First-principles data

At the PBE level, InNaO (P4/mmm) shows a unit cell volume of 52.30 Å³ and a number of formula units Z of 1.
At the r²SCAN level, TmTiO3Cl (C2/m) shows a unit cell volume of 346.8 Å³, a number of formula units Z of 4 and a volume per atom of 14.45 Å³.
According to PET-OMat-S (machine-learned potential), CoNi4Cu2 (C2/m) has a volume of the conventional unit cell of 154.5 Å³ and a number of formula units Z of 2.
According to SevenNet-0 (machine-learned potential), hexagonal germanium(IV) oxide has a conventional cell volume of 128.9 Å³, a number of formula units Z of 3 and a volume per atom of 14.32 Å³.
According to r²SCAN, Y2Ni5Zn12 (R-3m) has a unit-cell volume (hexagonal axes, 57 atoms) of 818.5 Å³.
At the HSE06 level, CuBiO2 (P6_3/mmc) shows a unit cell volume of 137.6 Å³ and a number of formula units Z of 2.
According to PBEsol, CoCuMo2 (P4/mmm) has a unit cell volume (Z = 1) of 51.87 Å³ and a volume per atom of 12.97 Å³.
According to MACE-MPA-0 (machine-learned potential), YGa5 (P6/mmm) has a unit cell volume (6 atoms) of 120.9 Å³.
At the r²SCAN level, SrCuO (P-6m2) shows a unit cell volume (Z = 3) of 171.6 Å³.
At the r²SCAN level, Sr2Ga3 (Fdd2) shows a unit cell volume of 1050 Å³ and a number of formula units Z of 8.
According to r²SCAN, Ti6MoIr5 (Cmmm) has a volume of the unit cell of 357.8 Å³ and a number of atoms in the cell of 24.
At the vdW-DF-cx level, MnFeO2 (P4/mmm) shows a unit cell volume of 43.96 Å³ and a number of atoms in the cell of 4.
At the r²SCAN level, Zr2AuGa (Pmm2) shows a volume of the conventional unit cell (4 atoms) of 76.93 Å³.
According to HSE06, BaSrGa2F10 (C2) has a volume of the unit cell of 466.5 Å³ and a number of formula units Z of 2.
At the HSEsol level, Ca4ZnSe5 (R3m) shows a unit cell volume (hexagonal axes, Z = 3) of 956.7 Å³.
At the SevenNet-l3i5 (machine-learned potential) level, Na6Te2O8FCl (Fm-3m) shows a volume of the conventional unit cell (72 atoms) of 1282 Å³ and a volume per atom of 17.81 Å³.